When Ba2ScSbO6 (Fm-3m) is calculated with optB88-vdW, the volume of the conventional unit cell (40 atoms) is 574.2 Å³.
When Sn3GeSi2 (C2221, #20) is calculated with SCAN, the volume of the conventional unit cell is 665.4 Å³ and the number of atoms in the cell is 24.
We ran r2SCAN meta-GGA on Mg3Au3Ga2 (C2/m, #12) and found that its volume of the conventional unit cell is 282.2 Å³, its number of formula units Z is 2 and its volume per atom is 17.64 Å³.
We ran r2SCAN meta-GGA on HfMnPt2 (I4/mmm, #139) and found that its volume of the conventional unit cell (8 atoms) is 130.2 Å³.
When YInSe3 (Pnma) is calculated with MACE-MPA-0 (machine-learned potential), the volume of the conventional unit cell is 518.6 Å³, the number of atoms in the cell is 20 and the volume per atom is 25.93 Å³.
When Ba2NiCoO5 (I41md, #109) is calculated with r2SCAN meta-GGA, the volume of the conventional unit cell (Z = 4) is 565.9 Å³.
We ran PET-MAD-S 1.6 (machine-learned potential) on K2ZnSiSe4 (I-4) and found that its volume of the conventional unit cell is 446.8 Å³ and its number of atoms in the cell is 16.
We ran DFT (PBE) on Cu3GeTe (Pmmm) and found that its volume of the conventional unit cell (Z = 1) is 98.29 Å³ and its volume per atom is 19.66 Å³.
When B2 ZrPd (Pm-3m, #221) is calculated with r2SCAN meta-GGA, the volume of the conventional unit cell (2 atoms) is 37.29 Å³.
When CuIn3As2Se2 (P-4m2, #115) is calculated with DFT-LDA, the volume of the conventional unit cell is 205.7 Å³, the number of formula units Z is 1 and the volume per atom is 25.71 Å³.
When CsMnAuSe2 (Cmme, #67) is calculated with r2SCAN+rVV10, the volume of the conventional unit cell is 559.8 Å³ and the number of atoms in the cell is 20.
When K2RhTe2 (Immm) is calculated with r2SCAN meta-GGA, the volume of the conventional unit cell (Z = 2) is 326.4 Å³.